{"compound": "fcc PdH", "method": "vdW-DF2", "remark": "from a calculation that gave no moduli", "elastic constant C11 [GPa]": 118, "elastic constant C12 [GPa]": 129, "elastic constant C13 [GPa]": 129, "elastic constant C33 [GPa]": 118, "elastic constant C44 [GPa]": 43.3, "elastic constant C66 [GPa]": 43.3}
{"compound": "YLuV2Se8", "space_group": "I-4", "system": "+1.5% biaxial strain in the (001) plane", "method": "PET-MAD-S 1.6 (machine-learned potential)", "volume per atom [Å³ per atom]": 24.9}
{"compound": "Sn₂HfSiO₈", "space_group": "Imm2", "method": "PBEsol", "remark": "without LO-TO splitting", "highest Γ-point phonon frequency [cm-1]": 807}
{"compound": "Ca₂NiTiO₆", "space_group": "R3̄", "method": "r2SCAN+U", "shortest Ni–O distance [Å]": 1.86, "shortest Ti–O distance [Å]": 1.94, "shortest Ca–O distance [Å]": 2.34}
{"compound": "Cu₂InAlS₄", "space_group": "I4̄2m", "system": "S-site N, in the growth environment that most promotes this defect", "method": "r2SCAN with HSE06 band edges", "remark": "further charges may be stable", "formation energy for EF in the middle of the band gap [eV]": 2.26}
{"compound": "Ba₃In₂O₅Se", "space_group": "P4/mmm", "system": "mobile holes (h⁺)", "method": "HSE06 + spin-orbit coupling", "thermopower S with 1e+18 carriers/cm³ at 300 K [μV/K]": 527, "thermopower S with 1e+19 carriers/cm³ at 300 K [μV/K]": 329, "thermopower S with 1e+20 carriers/cm³ at 300 K [μV/K]": 140, "thermopower S with 1e+21 carriers/cm³ at 300 K [μV/K]": 56}
{"compound": "Mo₂RhCo", "space_group": "Pmmm", "system": "uniaxial strain ∥ [001]: +1.2%", "method": "PBEsol", "lowest optical phonon frequency at Γ (imaginary shown as negative) [cm-1]": 129.0}
{"compound": "Ca₃Ni₇Pt₂", "space_group": "R3̄m", "method": "r2SCAN + spin-orbit coupling", "magnetocrystalline anisotropy constant [MJ/m³]": 0.79, "magnetocrystalline anisotropy (MCA) [meV per magnetic atom]": 0.13, "μ₀M_spin [T]": 0.19}
{"compound": "Cs₃NaV₂Cl₉", "space_group": "C2/m", "method": "r2SCAN+U+rVV10", "conduction-band effective mass [m_0]": 26.00}
{"compound": "LaYTa₂O₈", "space_group": "Cm", "system": "superlattice with a 2 + 2 repeat", "method": "HSE06", "average distance from La to its 9 nearest neighbors [Å]": 2.631, "average distance from Y to its 9 nearest neighbors [Å]": 2.580}
{"compound": "AuAs₂F₁₂", "space_group": "P1̄", "method": "OFR2", "DOS within ~0.4 eV of EF [states/eV per atom]": 0.180}
{"compound": "Hf₃Al₃C₅(0001) covered by lithium(111)", "method": "r2SCAN+rVV10", "ideal work of separation [J/m2]": 2.03, "shortest interatomic distance across the interface [Å]": 2.51, "contact potential difference [eV]": -0.327}